At the DFT (PBEsol) level, Ga2Co2Yb (space group #139) shows a volume of the conventional unit cell (Z = 2) of 155.3 Å³.
According to DFT (PBEsol), WAlN2 (space group P3m1) has a volume of the conventional unit cell (Z = 1) of 44.03 Å³.
According to MACE-MPA-0 (machine-learned potential), Zn3Pt3As2 (space group #25) has a volume of the conventional unit cell (8 atoms) of 127.7 Å³.
According to r2SCAN meta-GGA, TaTiCN (space group #160) has a volume of the conventional unit cell (hexagonal axes, 12 atoms) of 125.3 Å³.
According to DFT (PBEsol), NiRu (space group #12) has a volume of the conventional unit cell of 95.42 Å³ and a number of atoms in the cell of 8.
According to DFT (PBEsol), FeIrSrGe2 (space group #119) has a volume of the conventional unit cell (Z = 2) of 179.4 Å³.
According to SevenNet-l3i5 (machine-learned potential), Cd2AuPtGe2 (space group #166) has a volume of the conventional unit cell (hexagonal axes, Z = 3) of 394.2 Å³ and a volume per atom of 21.90 Å³.
According to PET-OMat-S (machine-learned potential), Ir3CoGe2 (space group #156) has a volume of the conventional unit cell of 173.9 Å³, a number of formula units Z of 2 and a volume per atom of 14.49 Å³.